Computed values

compound; space group; system; method; remark; result
Ta4TiS10; R3m, No. 160; -; r2SCAN+rVV10; -; "elastic tensor component C11 196 GPa; elastic tensor component C12 68.1 GPa; elastic tensor component C13 7.4 GPa; elastic tensor component C33 47.2 GPa; elastic tensor component C44 10.2 GPa; elastic tensor component C14 -2.5 GPa"
tapiolite iron(II) tantalate; -; -; r2SCAN+U; -; "Fe root mean square displacement (1D RMSD) at 298 K 0.074 Å; Ta root mean square displacement (1D RMSD) at 298 K 0.070 Å; O root mean square displacement (1D RMSD) at 298 K 0.077 Å"
TiZrHfBa3O9; P3m1, No. 156; biaxial ε∥ = -1%, (0001) plane; PBEsol; -; frequency of the lowest Γ-point optical mode (negative values denote imaginary frequencies) 83.87 cm⁻¹
Dy30O45S; P-1, No. 2; non-spin-polarized; r2SCAN; 4f levels left out; calculated band-gap energy 3.94 eV
Rh2Nb2Ta7; P-1, No. 2; -; r2SCAN; -; "distance between the nearest tantalum and rhodium atoms 2.71 Å; distance between the nearest tantalum and niobium atoms 2.75 Å"
Zn5MgSe2Te4; P3m1, No. 156; biaxial ε∥ = +2.4%, (0001) plane; PBEsol; -; "hole effective mass (harmonic mean over directions) 0.272 mₑ; E_strained − E_unstrained 8.797 meV/atom; average in-plane normal stress (+ tensile, − compressive) 2.192 GPa"
Sr2Pd4Ga3Sn; P-4m2; -; r2SCAN; -; "elastic tensor component C11 122 GPa; elastic tensor component C12 55.1 GPa; elastic tensor component C13 76.2 GPa; elastic tensor component C33 111 GPa; elastic tensor component C44 30.4 GPa; elastic tensor component C66 14.9 GPa"
LiNbO3-type magnesium metastannate; -; vacant Mg site, growth conditions most conducive to defect formation; r2SCAN with HSE06 band edges; -; midgap formation energy 4.01 eV
PuCsCl6; P-31c, No. 163; -; r2SCAN+rVV10; -; unsigned on-site spin magnetic moment (Pu, w/ SOC) 2.94 μB
Rh3HfY2; P-3m1, No. 164; -; r2SCAN; -; atomic volume 19.0 Å³ per atom
Gd2BiO2 (103) [I4/mmm] on a CoSi2 (110) [Fm-3m] substrate; -; -; r2SCAN+rVV10; -; "interface separation energy 1.67 J m⁻²; d_min (film–substrate) 1.72 Å; work function difference (film minus the substrate) -1.33 eV"
NiTeO; P4/nmm, No. 129; -; HSE12s; doubtful: it relaxed to a cell whose proportions differ from the given one's by over 8%; atomic volume 21.5 Å³ per atom
θ-aluminium oxide; C2/m, No. 12; Mg-vacancy pair (Mg_{Al}–Vac_{Al}); PBE0; "Mg_Al–v_Al(+2) can rearrange into a lower defect; the host may rearrange around Mg_Al–v_Al(+2); Mg_Al–v_Al can rearrange into a lower defect; the host may rearrange around v_Al(+1)"; binding energy (Mg_{Al}• + Vac_{Al}• -> (Mg_{Al}–Vac_{Al})••, positive if bound) 0.69 eV
CrAuO2; R-3m, No. 166; -; r2SCAN+U+rVV10; -; "largest atomic magnetic moment 2.46 μB; saturation magnetization 0.00 T; E(lowest non-FM order) − E(FM) -4.6 meV per magnetic atom"
InAl2GaAsBi3; Pm, No. 6; -; PBEsol; -; frequency of the lowest Γ-point optical mode (negative values denote imaginary frequencies) 15.16 cm⁻¹
Cu4IrY; F-43m, No. 216; -; r2SCAN; -; "Y-4d N(EF) per eV per Y atom 1.29; Ir-5d N(EF) per eV per Ir atom 0.87; Cu-3d N(EF) per eV per Cu atom 0.17"